TiSn3S6Se2 (No. 166); DFT-r2SCAN; unit cell volume (hexagonal axes, 36 atoms) 857.3 Å³; volume per atom 23.81 Å³
NaVO3 (sodium vanadium trioxide) (No. 63); r2SCAN+U+rVV10; unit cell volume 288.4 Å³; number of atoms in the cell 20
TaTe4 (tantalum tetratelluride) (No. 124); DFT (LDA); unit cell volume (10 atoms) 281.3 Å³
Li2BaHfCl8 (No. 12); r2SCAN+rVV10; unit cell volume (24 atoms) 630.5 Å³
LiGe2 (No. 166); DFT-r2SCAN; unit cell volume (hexagonal axes, Z = 3) 179.7 Å³; volume per atom 19.97 Å³
CdCo3O4 (No. 156); SevenNet-l3i5 (machine-learned potential); unit cell volume (8 atoms) 105.7 Å³; volume per atom 13.21 Å³
cubic barium difluoride (No. 225); PBEsol+D3; unit cell volume (12 atoms) 230.7 Å³
PrCu2Si2 (No. 139); r2SCAN+rVV10; unit cell volume 164.4 Å³; number of formula units Z 2; volume per atom 16.44 Å³
GdMn3B2 (No. 191); DFT-r2SCAN; unit cell volume 74.88 Å³; number of atoms in the cell 6; volume per atom 12.48 Å³
Sc2InGaN4 (No. 65); DFT-r2SCAN; unit cell volume (16 atoms) 180.2 Å³
ZnSnF6 (zinc hexafluorostannate) (No. 225); LAK; unit cell volume 508.3 Å³; number of atoms in the cell 32; volume per atom 15.88 Å³
InAlSb2 (No. 160); DFT-HSE06; unit cell volume (hexagonal axes, 24 atoms) 770.9 Å³; volume per atom 32.12 Å³
Cu3TaTe4 (copper tantalum telluride) (No. 215); DFT-r2SCAN; unit cell volume (8 atoms) 211.9 Å³; volume per atom 26.49 Å³
rock-salt ZrN (Fm-3m); r2SCAN+rVV10; unit cell volume 96.06 Å³; number of atoms in the cell 8
KAm2Cl8 (No. 2); r2SCAN+rVV10; unit cell volume 322.9 Å³; number of atoms in the cell 11
K3InF6 (No. 225); MACE-MPA-0 (machine-learned potential); unit cell volume (40 atoms) 785.3 Å³